[r2SCAN] Li5PS4Cl2 [Amm2]: electrons per atom (filled shells, P 3p) = 2.8, electrons per atom (filled shells, S 3p) = 4.8, band centre from the valence band top (filled shells, S 3p) = -1.97 eV, electrons per atom (filled shells, Cl 3p) = 5.8, band centre from the valence band top (filled shells, Cl 3p) = -2.67 eV
[r2SCAN+U] Ba2Cu4Te4O11Cl4 [P-1]: mean Bader charge (Ba) = 1.67 e, mean Bader charge (Cu) = 0.93 e, mean Bader charge (Te) = 2.34 e, mean Bader charge (Cl) = -0.70 e, mean Bader charge (O) = -1.24 e
[r2SCAN] (110) rock-salt erbium phosphide surface, a half layer of ErP termination above ErP: tensile surface stress averaged over directions = 0.6 N/m
[r2SCAN] CaMg2Zn [Cmcm]: mean Bader basin volume (Ca) = 16.6 Å³, mean Bader basin volume (Mg) = 16.9 Å³, mean Bader basin volume (Zn) = 46.3 Å³